{"formula": "TiMoN2", "sg": "Pnma", "xc": "r2SCAN", "magnetic moment [μB per formula unit]": 0.00}
{"formula": "NaMn6(P3O10)(P2O7)2", "sg": "P21/m", "xc": "r2SCAN+U", "remark": "the magnetic order is undecided", "net magnetic moment [μB per formula unit]": 0.00}
{"formula": "NpPt2Ge2", "sg": "Fmmm", "xc": "r2SCAN", "total spin moment per formula unit [μB]": 0.00}
{"formula": "CrF3", "sg": "Fddd", "xc": "r2SCAN+rVV10", "magnetic moment [μB per formula unit]": 3.0}
{"formula": "Na4FeO4", "sg": "P-1", "xc": "r2SCAN+U", "net moment per formula unit [μB]": 0.00}
{"formula": "ZnFeSe2", "sg": "P-1", "xc": "r2SCAN+rVV10", "net magnetic moment [μB per formula unit]": 0.00}
{"formula": "BeV2O4", "sg": "P21/c", "xc": "r2SCAN+U", "magnetic moment [μB/formula unit]": 4.00}
{"formula": "Ag3B2", "sg": "P-3", "xc": "r2SCAN", "magnetic moment [μB per formula unit]": 0.00}
{"formula": "TbNiBi", "sg": "F-43m", "xc": "r2SCAN", "remark": "4f moments left out", "total spin moment [μB per formula unit]": 0.00}
{"formula": "Cu2UO4", "sg": "C2/m", "xc": "r2SCAN+rVV10", "total magnetic moment [μB/formula unit]": 0.00}
{"formula": "Ba2UNbO6", "sg": "C2/m", "xc": "r2SCAN+U", "total spin moment [μB per formula unit]": 3.0}
{"formula": "ZrTiAl6", "sg": "Fm-3m", "xc": "r2SCAN", "total magnetic moment per formula unit [μB]": 0.00}